Computed values

r2SCAN with independent particles and r2SCAN's gap run on chalcopyrite MgSnP₂ finished: electronic permittivity by independent particles = 8.62, spread of the onset of absorption between polarisations = 0.08 eV
PBE with independent particles and PBE's gap run on rhombohedral Li₂Sr₂As₂Te (R3̄m), gap: own, wavelength: 589, thickness: 500 finished: electronic permittivity by independent particles = 9.75
r2SCAN+rVV10 with independent particles and r2SCAN+rVV10's gap run on rhombohedral Rb₃Ag₃As₂ (R3̄m) finished: electronic permittivity by independent particles = 7.84, spread of the onset of absorption between polarisations = 0.69 eV
r2SCAN with independent particles and r2SCAN's gap run on cubic ZrOS finished: electronic permittivity by independent particles = 7.20, Abbe number = 12.0, spread of the onset of absorption between polarisations = 0.00 eV
r2SCAN+rVV10 with independent particles and HSE06's gap run on trigonal K₂NiC₂ (P3̄m1) finished: electronic permittivity by independent particles = 9.85, spread of the onset of absorption between polarisations = 0.18 eV, limiting solar efficiency of a film 500 nm thick = 32.7 %, absorption coefficient at 589 nm = 30.63 per μm
an independent-particle absorption spectrum (r2SCAN, shifted to HSE06's gap) run on trigonal MgBe₂As₂ (P3̄m1) finished: electronic permittivity by independent particles = 9.32, long-wave birefringence by independent particles = 0.071, long-wave refractive index by independent particles = 3.05, spread of the onset of absorption between polarisations = 0.29 eV, computed height of the onset of absorption above the band gap = 2.41 eV
an independent-particle absorption spectrum (r2SCAN, shifted to HSE06's gap) run on tetragonal HgF (I4/mmm) finished: electronic permittivity by independent particles = 4.38, computed height of the onset of absorption above the band gap = 1.18 eV
r2SCAN with independent particles and HSE06's gap run on orthorhombic TlNbWO₆ (Ima2), gap: HSE06, wavelength: 589, thickness: 500 finished: electronic permittivity by independent particles = 4.82
an independent-particle absorption spectrum (r2SCAN+D4, shifted to HSE06's gap) run on monoclinic SbSCl (C2/m) finished: electronic permittivity by independent particles = 6.97, long-wave birefringence by independent particles = 0.420, long-wave refractive index by independent particles = 2.64, computed height of the onset of absorption above the band gap = 0.50 eV
an independent-particle absorption spectrum (r2SCAN+D4, shifted to HSE06's gap) run on orthorhombic NbNBr₂ (Imm2) finished: electronic permittivity by independent particles = 5.23, spread of the onset of absorption between polarisations = 0.62 eV, computed height of the onset of absorption above the band gap = 0.27 eV
an independent-particle absorption spectrum (r2SCAN+rVV10, shifted to HSE06's gap) run on LiAgSO4 (I-4) finished: electronic permittivity by independent particles = 2.79, Abbe number = 66.1, spread of the onset of absorption between polarisations = 0.35 eV, computed height of the onset of absorption above the band gap = 1.08 eV
r2SCAN with independent particles and r2SCAN's gap run on cubic Mg₂FeH₆ (Fm3̄m) finished: electronic permittivity by independent particles = 5.05, spread of the onset of absorption between polarisations = 0.00 eV
r2SCAN+rVV10 with independent particles and HSE06's gap run on α-NaSbS₂ finished: electronic permittivity by independent particles = 7.80, spread of the onset of absorption between polarisations = 0.71 eV, limiting solar efficiency of a film 500 nm thick = 23.2 %, absorption coefficient at 589 nm = 4.37 per μm
r2SCAN with independent particles and HSE06's gap run on Cs5Hg6Sn5F29 (P2/m) finished: electronic permittivity by independent particles = 2.91, spread of the onset of absorption between polarisations = 1.84 eV, limiting solar efficiency of a film 500 nm thick = 1.0 %, absorption coefficient at 589 nm = 0.00 per μm
r2SCAN+rVV10 with independent particles and HSE06's gap run on CsRbS (Pnma), gap: HSE06, wavelength: 589, thickness: 500 finished: electronic permittivity by independent particles = 3.66
r2SCAN with independent particles and HSE06's gap run on Rb4(TeO3)Te (P3m1) finished: electronic permittivity by independent particles = 3.59, Abbe number = 11.3, spread of the onset of absorption between polarisations = 0.00 eV, absorption coefficient at 589 nm = 0.00 per μm